DFT results

## B2 CoTi (space group Pm-3m)
GGA-PBE results
unit cell volume: 26.21 Å³
number of atoms in the cell: 2

## Ca2NbO6Sc (space group P4/mmm)
GGA-PBEsol results
unit cell volume (10 atoms): 127.0 Å³

## CaI4Li2 (space group Cmmm)
r²SCAN+D3(BJ) results
cell volume V (Z = 2): 452.4 Å³

## Ba3SrO4 (space group Pm-3m)
HSE06 hybrid DFT results
cell volume V: 161.9 Å³
number of formula units Z: 1
volume per atom: 20.24 Å³

## CaCd2Y (space group Fm-3m)
GGA-PBEsol results
volume of the unit cell (16 atoms): 410.0 Å³

## B2F10HNd (space group P2_1/m)
r2SCAN meta-GGA results
conventional cell volume (28 atoms): 337.1 Å³

## InPd2Y2 (space group Cmmm)
r2SCAN meta-GGA results
cell volume V: 225.2 Å³
number of atoms in the cell: 10

## AlCo5 (space group P4/mmm)
GGA-PBEsol results
volume of the unit cell: 64.73 Å³
number of formula units Z: 1
volume per atom: 10.79 Å³

## LaPt4Si (space group Cmmm)
r2SCAN meta-GGA results
unit cell volume: 215.6 Å³
number of formula units Z: 2

## AsKS3 (space group Immm)
GGA-PBEsol results
unit-cell volume (20 atoms): 531.9 Å³

## LiNbO3-type ZnSnO3 (space group R3c)
SevenNet-l3i5 (machine-learned potential) results
cell volume (hexagonal axes): 352.4 Å³
number of formula units Z: 6

## Ga4HfTi2 (space group Immm)
HISS results
unit cell volume (14 atoms): 226.9 Å³

## AuMg2Ni (space group Fm-3m)
PET-OMAD-S (machine-learned potential) results
unit cell volume: 247.0 Å³
number of atoms in the cell: 16

## RbInP (space group C2/m)
WC results
cell volume: 337.6 Å³
number of formula units Z: 4
volume per atom: 28.13 Å³

## CrFeO12V4 (space group C2)
r²SCAN+U results
volume of the conventional unit cell (Z = 2): 471.6 Å³

## SbScSe2Te (space group R3m)
PBE+D3(BJ) results
volume of the conventional unit cell (hexagonal axes, Z = 3): 391.9 Å³

## ordered CdSe0.5Te0.5 (space group P-3m1)
GGA-PBE results
volume of the conventional unit cell (12 atoms): 315.1 Å³

## Li2Bi2Ta2O9 (space group Pbam)
r2SCAN meta-GGA results
unit cell volume (30 atoms): 413.1 Å³
volume per atom: 13.77 Å³

## FLuO3Se (space group P2_1/m)
PET-OMat-S (machine-learned potential) results
conventional cell volume: 193.3 Å³
number of formula units Z: 2

## Li9N20W11 (space group C2/m)
r2SCAN meta-GGA results
unit cell volume: 756.8 Å³
number of atoms in the cell: 80

## Al2AsGaP2 (space group I-4m2)
SOGGA results
unit cell volume: 251.5 Å³
number of formula units Z: 2
volume per atom: 20.96 Å³

## rock-salt CsF
vdW-DF2 results
conventional cell volume (Z = 4): 230.1 Å³

## CaIrO3 (space group Cmcm)
vdW-DF-cx results
cell volume V: 223.8 Å³
number of formula units Z: 4

## Fe3O7V (space group R3)
r²SCAN+U results
volume of the conventional unit cell (hexagonal axes): 388.7 Å³
number of atoms in the cell: 33
volume per atom: 11.78 Å³

## Mn3Nb2Sn (space group R-3m)
MACE-MPA-0 (machine-learned potential) results
unit-cell volume (hexagonal axes, Z = 3): 275.1 Å³

## rutile O2Ti (space group P4_2/mnm)
revPBE results
unit cell volume: 65.04 Å³
number of formula units Z: 2

## Hf2N5Ti3 (space group R-3m)
GGA-PBE results
cell volume (hexagonal axes): 314.7 Å³
number of formula units Z: 3

## In10GaSn (space group C2)
GGA-PBE results
unit-cell volume (Z = 2): 648.1 Å³

## cotunnite-type Cl2Sn (space group Pnma)
vdW-DF2 results
volume of the unit cell: 351.6 Å³
number of atoms in the cell: 12
volume per atom: 29.30 Å³

## N2OTaY (space group P2_1/c)
r2SCAN meta-GGA results
unit cell volume: 249.7 Å³
number of atoms in the cell: 20
volume per atom: 12.48 Å³

## AlAs7In6 (space group I-4m2)
PET-MAD-S 1.6 (machine-learned potential) results
unit cell volume (Z = 2): 771.3 Å³

## O14SnTi3Y4 (space group R-3m)
HSE06 hybrid DFT results
unit-cell volume (hexagonal axes): 783.4 Å³
number of formula units Z: 3